Computed values

Formula, Symmetry, Functional, min. optical phonon freq. at Γ (imag. as negative) [1/cm]
NaP3, R-3m, DFT-LDA, -44.98